Computed values

When NaAu2F7 (C2/c, no. 15) is calculated with r2SCAN, the calculated least direct gap is 2.66 eV and the calculated band gap with spin-orbit coupling is 2.42 eV.
We ran r2SCAN on Co2Al3Si (Fd-3m) and found that its interband ε2 (0.5 eV) is 39, its interband ε2 (0.75 eV) is 65, its interband ε2 (1 eV) is 42, its interband ε2 (1.25 eV) is 37, its interband ε2 (1.5 eV) is 27 and its interband ε2 (2 eV) is 20.
We ran PET-OMat-S (machine-learned potential) on Pb5CdSn2S8 (Cm, no. 8) and found that its volume is 25.9 Å³ per atom.
When Cr2AgAu9 (P4/mmm, no. 123) is calculated with r2SCAN, the plasma frequency is 5.25 eV, the rms Fermi velocity is 8.00 ×10⁵ m/s, the resistivity times mean free path is 15.4 ×10⁻¹⁶ Ω m², the lowest plasma frequency is 5.02 eV, the highest plasma frequency is 5.36 eV and the resistivity times mean free path along best axis is 15.0 ×10⁻¹⁶ Ω m².
We ran PBEsol on NaCd2InSe2S2 (Fmm2, no. 42) (remark: without LO-TO splitting) and found that its top optical phonon is 301 cm⁻¹.
When ZrInAl (I4_1/amd, no. 141) is calculated with r2SCAN, the electrons per atom (filled shells, Zr 4d) is 3.3, the band centre from the Fermi level (filled shells, Zr 4d) is -2.12 eV, the electrons per atom (filled shells, In 5s) is 1.0, the band centre from the Fermi level (filled shells, In 5s) is -6.38 eV, the electrons per atom (filled shells, In 5p) is 2.2 and the band centre from the Fermi level (filled shells, In 5p) is -3.32 eV.
We ran HSE06 on Ba2FePbO6 (Fm-3m, no. 225) (at p = 6 GPa) (remark: not the ground state) and found that its calculated band gap is 0.00 eV.
We ran an estimate of Ce³⁺'s light (r2SCAN+U ΔSCF and a learned potential's force constants) on LaMgBePN4 (P1) and found that its estimated Stokes shift of Ce³⁺ is 0.33 eV and its estimated width of each of Ce³⁺'s two emission bands at 300 K is 246 meV.
We ran r2SCAN shifted to the HSE06 gap on BaCu2ZrS4 (I222) and found that its calculated onset above band gap is 0.22 eV, its onset of direct absorption at 10 per μm is 2.87 eV, its direct absorption at 589 nm is 0.00 per μm and its efficiency of an ideal solar cell 0.5 μm thick by direct absorption is 13.6 %.
We ran r2SCAN shifted to the HSE06 gap on CsB3O3F2(OH)2 (P2_1/c, no. 14) and found that its onset of direct absorption at 1 per μm is 8.64 eV, its calculated onset above band gap is 0.66 eV, its onset of direct absorption at 10 per μm is 9.64 eV, its direct absorption at 589 nm is 0.00 per μm and its efficiency of an ideal solar cell 0.5 μm thick by direct absorption is 0.0 %.
When AlMo8 (I4/mmm, no. 139) is calculated with r2SCAN, the elastic constant C33 is 454.3 GPa, the elastic constant C44 is 102.8 GPa, the Poisson's ratio (Hill average) is 0.302, the longitudinal speed of sound in a polycrystal is 6.489 km/s, the transverse speed of sound in a polycrystal is 3.458 km/s and the elastic Debye temperature is 461.2 K.
We ran r2SCAN+rVV10 on moschelite (HgI) (I4/mmm) and found that its energy of formation is -0.29 eV per atom. Experimentally, it has a formation enthalpy of -121.34 kJ/mol for Hg2I2 (298 K).
We ran r2SCAN on MgZnSeS (P3m1, no. 156) and found that its energy above hull is 24 meV/atom, its cohesive energy is 3.41 eV/atom and its density is 3.66 g/cm³.
We ran r2SCAN+U on KCuFe(PO4)2 (P2_1/c, no. 14) and found that its quadrupole coupling size (Cu) is 92.1 MHz, its highest NQR line (Cu) is 50.0 MHz, its field gradient Vzz (Fe) is 3.15 ×10²¹ V/m² and its field gradient's asymmetry (Fe) is 0.18.
When BaBiF6 (R-3m, no. 166) is calculated with PBEsol, the density of states within about 0.2 eV of the Fermi level is 0.436 states/eV per atom.
We ran r2SCAN on Sr2RhTaO6 (I4/m) and found that its nearest neighbours (Ta–O) is 1.97 Å, its nearest neighbours (Rh–O) is 2.03 Å and its nearest neighbours (Sr–O) is 2.61 Å.